{"compound": "Zr3O", "space_group": "P6_322", "method": "r2SCAN", "unit cell volume [Å³]": 143.7, "number of atoms in the cell": 8, "volume per atom [Å³]": 17.96}
{"compound": "MgCu2", "space_group": "Fd-3m", "method": "PBE0", "unit-cell volume (Z = 8) [Å³]": 353.0}
{"compound": "CaAl3(NO2)F12", "space_group": "Cmcm", "method": "r2SCAN+rVV10", "volume of the unit cell [Å³]": 1073, "number of atoms in the cell": 76, "volume per atom [Å³]": 14.12}
{"compound": "NaZr2CS2", "space_group": "P-3m1", "method": "r2SCAN", "unit cell volume [Å³]": 102.7, "number of atoms in the cell": 6}
{"compound": "ZrTiSi2Te2", "space_group": "P4mm", "method": "HSE06", "remark": "doubtful: it relaxed to a cell whose proportions differ from the given one's by over 8%", "volume of the conventional unit cell [Å³]": 130.0, "number of formula units Z": 1}
{"compound": "W2NiAl3", "space_group": "R-3m", "method": "HSE06", "cell volume (hexagonal axes, Z = 3) [Å³]": 244.1}
{"compound": "beta-tin silicon", "method": "MACE-MPA-0 (machine-learned potential)", "conventional cell volume [Å³]": 60.70, "number of atoms in the cell": 4}
{"compound": "BaPt2Sn2", "space_group": "I4/mmm", "method": "r2SCAN", "conventional cell volume [Å³]": 254.7, "number of atoms in the cell": 10}
{"compound": "MnTiBr6", "space_group": "R-3", "method": "PBEsol", "cell volume (hexagonal axes) [Å³]": 616.8, "number of formula units Z": 3, "volume per atom [Å³]": 25.70}
{"compound": "Fe2Ga2S5", "space_group": "P-3m1", "method": "r2SCAN+rVV10", "remark": "not the ground state", "conventional cell volume [Å³]": 169.8, "number of atoms in the cell": 9}
{"compound": "WTiZr2S8", "space_group": "C2/m", "method": "HSEsol", "volume of the conventional unit cell [Å³]": 485.2, "number of formula units Z": 2}
{"compound": "Cr", "space_group": "Im-3m", "method": "PET-OMat-S (machine-learned potential)", "unit-cell volume (2 atoms) [Å³]": 23.15}
{"compound": "BaCd2Si3O9", "space_group": "P-1", "method": "r2SCAN", "cell volume V (Z = 2) [Å³]": 391.2}
{"compound": "rock-salt niobium carbide", "space_group": "Fm-3m", "method": "MS2", "cell volume V [Å³]": 89.07, "number of atoms in the cell": 8, "volume per atom [Å³]": 11.13}
{"compound": "SiGe", "space_group": "P-3m1", "method": "LDA", "volume of the unit cell [Å³]": 84.96, "number of formula units Z": 2}
{"compound": "Hf2Pd3Ag", "space_group": "P4mm", "method": "r2SCAN+SOC", "cell volume V [Å³]": 103.0, "number of formula units Z": 1}
{"compound": "Ti2Nb2C3N", "space_group": "I4/mmm", "method": "PET-OMAD-S (machine-learned potential)", "unit-cell volume (Z = 2) [Å³]": 165.8}
{"compound": "Ni2AgCuIn2", "space_group": "P3m1", "method": "PBEsol", "unit cell volume [Å³]": 88.93, "number of atoms in the cell": 6}
{"compound": "YRu2GeSi", "space_group": "I4mm", "method": "rMS-RPBEl", "conventional cell volume [Å³]": 171.1, "number of formula units Z": 2}
{"compound": "CdHgTe2", "space_group": "P3m1", "method": "PET-MAD-S 1.6 (machine-learned potential)", "conventional cell volume [Å³]": 566.6, "number of formula units Z": 4}
{"compound": "sodium antimonite", "space_group": "C2/c", "method": "r2SCAN+rVV10", "unit cell volume [Å³]": 238.9, "number of formula units Z": 4}
{"compound": "LuInO3", "space_group": "R-3", "method": "r2SCAN", "volume of the unit cell (hexagonal axes) [Å³]": 398.7, "number of atoms in the cell": 30}
{"compound": "gadolinium monosulfide", "space_group": "Fm-3m", "method": "SevenNet-l3i5 (machine-learned potential)", "remark": "not the ground state", "unit-cell volume (8 atoms) [Å³]": 176.1}
{"compound": "LiTiOF3", "space_group": "P1", "method": "r2SCAN", "unit cell volume (Z = 4) [Å³]": 312.2, "volume per atom [Å³]": 13.01}
{"compound": "CoAl2", "space_group": "P-3m1", "method": "rVV10", "volume of the conventional unit cell (Z = 1) [Å³]": 41.00}
{"compound": "Au2In2Sb", "space_group": "P3m1", "method": "PET-OMAD-S (machine-learned potential)", "unit cell volume [Å³]": 118.5, "number of atoms in the cell": 5}
{"compound": "In3Ga3N4Sb2", "space_group": "P3m1", "method": "PBEsol", "unit cell volume [Å³]": 212.1, "number of formula units Z": 1}
{"compound": "Li4MgP2", "space_group": "R-3m", "method": "r2SCAN", "unit-cell volume (hexagonal axes, 21 atoms) [Å³]": 397.8}
{"compound": "TaMo4", "space_group": "I4/m", "method": "SG4", "unit cell volume (10 atoms) [Å³]": 157.7, "volume per atom [Å³]": 15.77}
{"compound": "molybdenum sesquisulfide", "space_group": "P2_1/m", "method": "MACE-MPA-0 (a learned potential that was trained on PBE), at its own relaxed structure and not DFT's", "cell volume (10 atoms) [Å³]": 166.9}
{"compound": "rock-salt zinc sulfide", "method": "PET-OMat-S (machine-learned potential)", "conventional cell volume (8 atoms) [Å³]": 133.4}
{"compound": "BaNiIn", "space_group": "P-6m2", "method": "r2SCAN+rVV10", "unit-cell volume (3 atoms) [Å³]": 84.71}